Simulation summary

| formula | symmetry | functional | lowest optical phonon at the zone centre (negative if imaginary) [cm⁻¹] | mean linear thermal expansion coefficient at 300 K [10⁻⁶/K] | mean Grüneisen parameter at 300 K | heat capacity at constant pressure at 300 K [J/(mol K)] | entropy at 298.15 K [J/(mol K)] | experimental value |
|---|---|---|---|---|---|---|---|---|
| AgInTe2 | I-42d | PBEsol | 30.61 | 5.145 | 0.562 | 97.56 | 189.44 | linear thermal expansion coefficient 5.5 10⁻⁶/K |